Calculated properties

lanthanum nickel carbide (LaNiC) in P-1; r²SCAN; imaginary part of the interband dielectric function at 3 eV: 11; imaginary part of the interband dielectric function at 5 eV: 5.6
2H ε-GaSe, vacant Ga site (Va_Ga), site 2g at 0 0 0.08; r²SCAN+rVV10 with HSE06 band edges (remark: further charges may be stable); unpaired-electron count n_unp at a net charge of -1: 0.00; unpaired-electron count n_unp at a net charge of -2: 1; unpaired-electron count n_unp at a net charge of -3: 0.00
Y2Pd3PtIn2 intermetallic in P3m1; r²SCAN (remark: metallic, and in good metals electrons carry most of the heat); Pugh's ductility index (B/G): 3.22; longitudinal speed of sound: 4.14 km s⁻¹; S-wave velocity VS: 1.94 km s⁻¹; Debye velocity: 2.18 km s⁻¹; ΘD: 239 K; amorphous limit of the lattice thermal conductivity: 0.60 W/(m K)
magnesium silver gold antimonide (Mg4Ag3AuSb4) in I-4c2; r²SCAN+rVV10; density ρ: 6.93 g cm⁻³; signed distance to the hull of all other phases (positive above): 36 meV per atom; atomization energy per atom: 2.93 eV atom⁻¹
Cu2Pd3O8 in C2/m, gap: HSE06; r²SCAN+U with the gap of HSE06, with independent particles; absorber thickness for OD = 3 at λ = 193 nm: 55 nm; thin-film refractive index (n) at λ = 193 nm: 1.58; optical constant k of the film at 193 nm: 1.98
ZrSi2C3 in Imm2; HSE06; lowest Γ-point phonon frequency excluding acoustic modes (imaginary reported as negative): 176.1 cm^-1
tetragonal AlInAs2(112) [zincblende (110)] on a tetragonal InGaP2(100) [zincblende (110)] substrate, lattice match 3; r²SCAN+rVV10 with dielectric-dependent hybrid r²SCAN band edges (remark: not checked against measurements); valence band lineup (AlInAs2 measured from InGaP2): 0.23 eV; conduction band lineup (AlInAs2 measured from InGaP2): -0.08 eV
monolayer MoS2 on Cu(110); r²SCAN+rVV10; unrelaxed W_sep: 1.11 J/m^2; out-of-plane spacing between the 2D layer and the electrode: 2.15 Å; contact work function: 4.47 eV; change in E_vac after adding the 2D layer: 0.254 eV
Cu4ZnSn intermetallic in P-1; r²SCAN; volume per atom: 13.7 A^3/atom
ErGa6 in P4/nbm; r²SCAN; superconducting gap with the 4f electrons treated as nonmagnetic: 0.17 meV; superconducting gap spread without 4f moments: 150 %; London magnetic penetration depth with 4f moments neglected: 52 nm; superconducting coherence length without 4f magnetic moments: 780 nm; Sommerfeld constant γ including the electron-phonon factor (1 + λ): 4.1 mJ/(K² mol of formula units); spin-summed density of states at the Fermi energy: 0.16 per eV per atom
CuAuIn2S4 in Fmm2, Sn on In's site, in the growth that favours it most; r²SCAN with HSE06 band edges; formation energy (charge +1, Fermi level at VBM): -0.47 eV; formation energy (charge 0, Fermi level at VBM): 0.89 eV; formation energy (charge -1, Fermi level at VBM): 2.44 eV
R-3m PtCoO2(01-12) on P4mm BaTiO3(110); r²SCAN+rVV10 (remark: this method failed a lab check: work of separation); work of interfacial separation: 0.91 J/m^2
La2GaSn intermetallic in Amm2; r²SCAN; modulus of elasticity in shear: 35.2 GPa; E-modulus: 87.7 GPa; Poisson's ratio: 0.24; density ρ: 6.38 g cm⁻³; incompressibility K: 57.2 GPa; universal elastic anisotropy index: 0.51
In8SbAs7 in F-43m, neutral vacant In site (Va_In), site 16e at 0.13 0.13 0.13, In-rich; r²SCAN+rVV10; formation energy without structural relaxation: 3.94 eV
AgInTe2 in I-42d, -2.4% biaxial strain in the (100) plane, other dimensions held; r²SCAN; lowest Γ-point phonon frequency excluding acoustic modes (imaginary reported as negative): 20.62 cm^-1
Pt on a BeTe(001) substrate; r²SCAN with HSE06 band edges (remark: this method failed a lab check: a barrier's change between two contacts on one III–V crystal; this method failed a lab check: a barrier's change between two nitrides or other such compounds on Si or Ge); n-type barrier height: 2.10 eV; p-type barrier height: 0.305 eV
Sc2Rh4ZnGa in P4/mmm; r²SCAN; average self-force constant of Sc: 150 N/m; average self-force constant of Rh: 144 N/m; average self-force constant of Zn: 107 N/m; average self-force constant of Ga: 116 N/m
strontium gold tin germanide (Sr2Au4SnGe3) in P-4m2; r²SCAN; DOS(EF): 0.35 per eV per atom
lanthanum chromium fluoride (LaCrF7) in P21/c; r²SCAN+U; dE_g/dP: -9.0 meV/GPa; computed bandgap volume deformation potential αV: 0.34 eV; computed logarithmic volume derivative of the minimum direct bandgap: 0.34 eV; normalized volume derivative of the magnetic moment, (V/M)(dM/dV): 0.08; incompressibility K: 37.8 GPa
Na2Ni2Mo3O12 in Pna21; r²SCAN+U; computed band gap: 3.44 eV
orthorhombic perovskite NaMgF3(101) on a cubic SrN2O6(100) substrate; r²SCAN+rVV10 with HSE06 band edges; valence band lineup (NaMgF3 measured from SrN2O6): -0.861 eV; conduction band lineup (NaMgF3 measured from SrN2O6): 2.97 eV
Cu3Zr3SiGe2 in P-62m; PET-OMat-S (machine-learned potential); lowest Γ-point phonon frequency excluding acoustic modes (imaginary reported as negative): 93.94 cm^-1
cesium thallium barium bromide (Cs2TlBaBr5) in Cmc21; r²SCAN+rVV10; mean atoms-in-molecules (AIM) basin volume for Cs: 40.4 Å^3; mean atoms-in-molecules (AIM) basin volume for Tl: 34.9 Å^3; mean atoms-in-molecules (AIM) basin volume for Ba: 28.8 Å^3; mean atoms-in-molecules (AIM) basin volume for Br: 44.6 Å^3
copper rhodium sulfide (CuRhS2) in R-3m; r²SCAN + spin-orbit coupling (remark: The undoped crystal's own electrons and holes change the coefficient by 10 μV/K or more up to 10¹⁸ per cm³ at 600 K and up to 10¹⁹ at 900 K, and the second set's often at heavier doping and lower temperature too. Those values, of which some even have their sign reversed, hang on the gap, and on giving electrons and holes the same relaxation time. r2SCAN usually makes a gap too narrow. HSE06 gives these bands a gap of 1.65 eV); intrinsic Seebeck coefficient at 600 K with DOS scattering: -725 uV/K; intrinsic Seebeck coefficient at 900 K with DOS scattering: -488 uV/K
hexagonal TiBaO3 in P63/mmc, (10-10) face, top layer 2 O, then Ba2Ti2O2, from the bulk band edges; r²SCAN; surface ionization energy: 4.85 eV
(NH4)2H2P2O6 in Pccn; r²SCAN+rVV10; electron occupation of the 2p subshell per oxygen atom: 5.0; barycentre of the filled part of the O 2p band referenced to the valence band edge Ev: -2.98 eV
Y2Pt3AuSn4 intermetallic in P-4m2; r²SCAN; mean atoms-in-molecules (AIM) basin volume for Y: 17.6 Å^3; mean atoms-in-molecules (AIM) basin volume for Pt: 26.8 Å^3; mean atoms-in-molecules (AIM) basin volume for Au: 23.7 Å^3; mean atoms-in-molecules (AIM) basin volume for Sn: 20.4 Å^3
lanthanum chromium molybdenum oxide (LaCrMoO6) in P-31c; r²SCAN+U; in-plane (ab) hole effective mass: 3.2 m0; hole effective mass along the c axis: 4.2 m0
PrBS3 in Pna21; r²SCAN; stiffness coefficient c44: 40.1 GPa; stiffness coefficient c55: 35.3 GPa; stiffness coefficient c66: 28.0 GPa
Hf2N2Te in Immm; r²SCAN; VB1–VB2 splitting: 2.13 eV
SrPd4Si12 in Im-3; r²SCAN; ħω_p (intraband, unscreened): 3.96 eV; ħω of the lowest plasmon: 16.98 eV; solar absorptance αs (opaque): 36 %; light transmittance τv of a 10 nm layer: 22 %; mean ε2 over 800–2500 nm (interband only, no Drude term): 53
yttrium manganese cobalt germanide (YMnCoGe2) in I-4m2; r²SCAN; Vzz at the Co nucleus: -2.93 ×10²¹ V/m²; EFG asymmetry parameter η at the Co site: 0.00; magnitude of the Co quadrupole coupling constant: 29.7 MHz; highest Co NQR frequency: 6.37 MHz; Vzz at the Ge nucleus: 7.59 ×10²¹ V/m²; EFG asymmetry parameter η at the Ge site: 0.72